Simulation summary

CNiY [P4$_{2}$/mmc]
functional: r²SCAN
average imaginary part of the interband relative permittivity (800–2500 nm): 18

CuIrRh [P6$_{3}$mc]
functional: r²SCAN
average imaginary part of the interband relative permittivity (800–2500 nm): 88

NV$_{8}$ [P4$_{2}$/mnm]
functional: r²SCAN
average imaginary part of the interband relative permittivity (800–2500 nm): 43

Co$_{2}$Fe$_{6}$N [I4/mmm]
functional: r²SCAN
average imaginary part of the interband relative permittivity (800–2500 nm): 45

PdRhZr$_{6}$ [R-3]
functional: r²SCAN
average imaginary part of the interband relative permittivity (800–2500 nm): 57

AlFe$_{6}$Ge [P4/mmm]
functional: r²SCAN
average imaginary part of the interband relative permittivity (800–2500 nm): 22

B$_{3}$CaW [P2$_{1}$/m]
functional: r²SCAN
average imaginary part of the interband relative permittivity (800–2500 nm): 28

B$_{6}$Mg$_{2}$Nb [P6/mmm]
functional: r²SCAN
average imaginary part of the interband relative permittivity (800–2500 nm): 7.4